BrMoNdO4 (P-1, triclinic), F replacing O, site 2i at 0.19 0.43 0.7 by r²SCAN with HSE06 band edges (remark: further charges may be stable) => unpaired electron number in the q = +1 state 0.00, unpaired electron number in the q = 0 state 1
CoMn2O6 (C2/m, monoclinic), at 300 K by r²SCAN+U+rVV10 => lattice thermal conductivity (k_L) 110 W/(m·K), lattice thermal conductivity κ_l in the absence of isotopic disorder 120 W/(m·K), lattice thermal conductivity of a polycrystal with 100 nm grains 54 W/(m·K), lattice contribution to the thermal diffusivity 42 mm²/s, heat capacity at constant volume (C_v) 2.74 MJ/(m³ K), heat-capacity-weighted anharmonic linewidth (% of frequency) 0.32
AuIn4 (Ccce, orthorhombic) by r2SCAN meta-GGA => real dielectric function ε_1(633 nm) -33, imaginary part of the dielectric function at 633 nm 24
calcium fluoride (CaF2) (Fm-3m, cubic), Y replacing Ca paired with Y replacing Ca by HSE06 hybrid DFT (remark: the host may rearrange around Y_Ca–Y_Ca(-1); the host may rearrange around Y_Ca(-1)) => pair binding energy (Y_Ca (q = -1) + Y_Ca (q = 0) -> (Y_Ca-Y_Ca) (q = -1), positive = bound) 1.13 eV
C18H16S2 (P21/c, monoclinic), at 3 GPa by PBEsol+D3 (remark: doubtful) => direction-averaged hole mass m_h (harmonic mean) 2.772 m₀
CsFeS2 (Immm, orthorhombic) by HSE06 hybrid DFT => calculated band gap 2.5 eV
CaRuZn2 (P4/mmm, tetragonal) by r2SCAN meta-GGA => density ρ 6.553 g cm⁻³, mean nearest-neighbour distance 2.632 Å, unit cell dimension a 3.322 Å, cell parameter along the c axis 6.242 Å, mean bond length between the Zn site and its 5 nearest neighbours 2.601 Å
Al8As3PSb4 (R3m, rhombohedral), Te replacing Sb (site 3 of 4), 8.33% Te by r2SCAN meta-GGA => unit cell dimension a 4.168 Å, cell parameter along the c axis 82.26 Å, average distance from the impurity site to the 4 nearest atoms 2.707 Å, relative change in mean atomic volume -0.011 %
Co2NiPd6 (Fmmm, orthorhombic) by PBEsol+DMFT => largest lasting magnetic moment of any d shell in the paramagnetic regime 1.862 μB, max. instantaneous d moment 1.994 μB
Hf5Ru6Sb (Immm, orthorhombic) by r2SCAN meta-GGA => imaginary dielectric function ε_2 (interband only) at 0.5 eV 25, imaginary dielectric function ε_2 (interband only) at 0.75 eV 15, imaginary dielectric function ε_2 (interband only) at 1 eV 14, imaginary dielectric function ε_2 (interband only) at 1.25 eV 19, imaginary dielectric function ε_2 (interband only) at 1.5 eV 27, imaginary dielectric function ε_2 (interband only) at 2 eV 20
CaLaPS (R3m, rhombohedral), at 300 K by r²SCAN+rVV10 => lattice thermal conductivity along the a axis 8.0 W/(m·K), LTC along the b-axis 8.0 W/(m·K), lattice thermal conductivity along the c axis 4.9 W/(m·K)
AsCrO6Ti (P-31c, trigonal), at 600 K by r²SCAN+U => lattice thermal conductivity along the a axis 6.7 W/(m·K), LTC along the b-axis 6.7 W/(m·K), lattice thermal conductivity along the c axis 6.1 W/(m·K)
Cr2S2Se2Zn (F-43m, cubic) by r²SCAN with spin–orbit coupling => μ_orb of Se (spins ∥ a) 0.003 μB
BaBiIn2 (P4/mmm, tetragonal) by r²SCAN+rVV10 => Bi 6s-band center vs. E_F (occupied states) -10.61 eV, electron occupation of the 6p subshell per bismuth atom 3.7, Bi 6p-band center vs. E_F (occupied states) -2.03 eV
Al3Ca2H3O8 (Cmce, orthorhombic) by r2SCAN meta-GGA => effective mass of electrons along the crystallographic b axis 0.44 m₀, electron effective mass along c 0.44 m₀, a-axis electron effective mass 0.46 m₀
NbO6Ta2Y (Ama2, orthorhombic) by r2SCAN meta-GGA => lattice thermal conductivity along the most conductive direction at 300 K (BTE, r2SCAN) 29.34 W/(m·K)
gallium fluoride (GaF3) (Cmcm, orthorhombic) by r2SCAN meta-GGA => electron–LO-phonon coupling constant α_e 3.46, polaronic binding energy of a conduction electron 202 meV, polaron mass for electrons 1.1 m₀, Frohlich coupling strength for holes 14.6, mean longitudinal optical phonon energy 56 meV
CaPdGa2Ge (Imm2) by r2SCAN meta-GGA => optical absorption per unit volume of a small spherical particle in water between 400 and 700 nm 13 μm²/μm³, optical absorption per unit volume of a small spherical particle in water between 700 and 1350 nm 7.2 μm²/μm³
amorphous Si4O5N2, interstitial C, mean over sites by HSE06 hybrid DFT (remark: this method failed its lab check in oxides; a learned potential made the glass; HSE06 spreads holes too much in silica) => (1+/2+) level relative to the valence band maximum 1.42 eV, (1+/2+) level's depth below the conduction band minimum 4.03 eV, (0/1+) level relative to the valence band maximum 1.33 eV, (0/1+) level's depth below the conduction band minimum 4.13 eV, (1-/0) level relative to the valence band maximum 3.78 eV, (1-/0) level's depth below the conduction band minimum 1.67 eV
TiCo2Al (P4/mmm) by DFT-LDA => calculated band gap 0.0 eV
LaIr5P2 (Immm) by r2SCAN meta-GGA => La-5d N(E_F) per eV per La atom 0.42, La-4f N(E_F) per eV per La atom 0.047, Ir-5d N(E_F) per eV per Ir atom 0.41, P-3p N(E_F) per eV per P atom 0.14
K3NpTe6Y2 (C2/m, monoclinic) by r²SCAN+rVV10 => opposite-spin valence band edge below the VBM 0.64 eV, energy of the other spin channel's band edge above the conduction band minimum 0.15 eV
Hg4MgS5 (I-4m2, tetragonal), P interstitial defect by a hydrogen-like model (on r²SCAN+rVV10's band mass) (remark: a hydrogen-like estimate) => depth of the donor charge transition level from the CBM 0.01 eV
Ag3Au5Ga6 (Amm2, orthorhombic) by r2SCAN meta-GGA => mean interatomic distance between gold and its 12 nearest neighbouring atoms 2.959 Å
Zr8Ge2C3N3 (P-3m1) by r2SCAN meta-GGA => g(E_F) 0.31 per eV per atom
palladium dioxide (PdO2) (R-3m, rhombohedral) by r²SCAN+rVV10 => ΔH_f -0.4 eV atom⁻¹
O6PuRbW (Imma, orthorhombic) by r2SCAN meta-GGA => nearest-neighbour W–O distance 1.90 Å, nearest-neighbour Pu–O distance 2.09 Å, nearest-neighbour Rb–O distance 3.24 Å
F6MnRbSc (P312, trigonal) by r²SCAN+U => effective mass of conduction electrons within the a–b plane 0.66 m₀, electron effective mass along c 0.78 m₀
Hf2TiO6 (P42/mnm), at 300 K by r2SCAN meta-GGA => third- to second-order force ratio F_3/F_2 in percent at classical thermal displacements 14, percentage of the inverse lifetime of heat-carrying phonons due to four-phonon collisions 12, 100 × κ_C/(κ_P + κ_C) 8
AlB2CoCr (Amm2, orthorhombic) by r2SCAN meta-GGA => Co NQCC (absolute value) 19.0 MHz, frequency of the uppermost Co NQR line 4.08 MHz, principal EFG component V_zz at the Al site -1.29 ×10²¹ V/m², EFG asymmetry parameter η at the Al site 0.13, Al NQCC (absolute value) 4.56 MHz, frequency of the uppermost Al NQR line 1.36 MHz
C14H13N3O4S (P-1, triclinic) by r²SCAN+rVV10 => energy above the convex hull 359 meV atom⁻¹, atomisation energy per atom 4.88 eV atom⁻¹, density ρ 1.61 g cm⁻³
Ba2LaInSe4 (P2/m), (10-1) surface, ending in half a plane of BaIn over Se, from the bulk band edges by HSE06 hybrid DFT => surface electron affinity χ 3.1 eV